Formula, Space group, Functional, Isochoric heat capacity (50 K) [J/(mol K)], Isochoric heat capacity (100 K) [J/(mol K)], Isochoric heat capacity (200 K) [J/(mol K)], Isochoric heat capacity (298 K) [J/(mol K)], Isochoric heat capacity (600 K) [J/(mol K)], Isochoric heat capacity (1000 K) [J/(mol K)], expt.
eldfellite (NaFeS2O8), -, r²SCAN+U, 38, 91, 156, 197, 257, 282, -
tetragonal Ru2LaGe2, #139, r2SCAN meta-GGA, 35.5, 77.5, 108.5, 117.0, 122.5, 124.0, -
tetragonal AlFeCuO4, #91, r²SCAN+U, 14.7, 42.7, 98.7, 130.2, 161.0, 169.4, -
triclinic V2Ca3Si3O12, #2, r²SCAN+U, 22, 106, 256, 342, 446, 478, -
cubic Sc5CuTe8, #216, r²SCAN+rVV10, 148, 255, 319, 335, 346, 347, -
Ba3ZnIrO6, C2/c, r2SCAN meta-GGA, 63, 129, 202, 234, 263, 271, -
In2Se3, I41md, r²SCAN+rVV10, 54.0, 90.0, 113.5, 119.5, 123.5, 124.0, In2Se3 (phase not stated): heat capacity 126 J/(mol K)
perovskite MnTlF3, -, r²SCAN+U, 45.0, 78.0, 105.5, 115.0, 122.0, 123.5, -
triclinic ordered CaZr0.5Ti0.5SiO5, #2, r2SCAN meta-GGA, 16.0, 52.8, 108.8, 140.8, 179.2, 191.2, -
tetragonal Bi2O2Te, #139, r2SCAN meta-GGA, 51.0, 77.0, 104.0, 114.0, 122.0, 123.5, -
hexagonal GaInZn2O5, #194, r2SCAN meta-GGA, 27.0, 72.0, 139.5, 175.5, 209.7, 218.7, -
tetragonal ordered Ga0.75Al0.25P, #121, r2SCAN meta-GGA, 8.2, 20.2, 36.2, 42.8, 48.0, 49.2, -
orthorhombic LiGeNbO5, #62, r2SCAN meta-GGA, 20.8, 60.8, 116.0, 146.4, 181.6, 192.8, -
Ag5CuF8, I-4, r2SCAN meta-GGA, 125, 216, 295, 322, 342, 346, -
Co(BF4)2, C2/c, r²SCAN+U+rVV10, 45, 90, 150, 187, 240, 261, -
monoclinic CuDy2B8O16, #14, r2SCAN meta-GGA, 49, 143, 281, 381, 545, 618, -
tetragonal CaSr2BaSb2O, #107, r²SCAN+rVV10, 75.6, 126.7, 157.5, 166.6, 172.2, 173.6, -
hexagonal GaAuO2, #194, r2SCAN meta-GGA, 18.0, 36.8, 64.4, 79.2, 93.6, 97.6, -
tetragonal ordered SrSe0.8S0.2, #139, r²SCAN+rVV10, 19.6, 37.6, 46.2, 48.2, 49.4, 49.8, -
hexagonal Pb3Gd5, #193, r2SCAN meta-GGA, 127.2, 176.0, 192.8, 196.8, 199.2, 199.2, -
tetragonal Zr5Ge4, #92, r2SCAN meta-GGA, 53.1, 137.7, 195.3, 210.6, 221.4, 223.2, -
C10H10Br4MnN2, C2/c, r²SCAN+rVV10, 105, 170, 235, 294, 443, 540, -
hexagonal GaSrSbO, #186, r2SCAN meta-GGA, 30.8, 59.6, 82.8, 90.8, 97.2, 98.8, -
Na3VOS3, Cmc21, r2SCAN meta-GGA, 51.2, 108.0, 156.0, 174.4, 192.0, 196.8, -